Computed values

We ran HSE06 on Hf3SSe2Te3 (space group P3m1, no. 156) ((0001) plane strained biaxially by +1.6%, remaining dimensions unchanged) and found that its density of states within about 0.2 eV of the Fermi level is 0.099 states/eV per atom.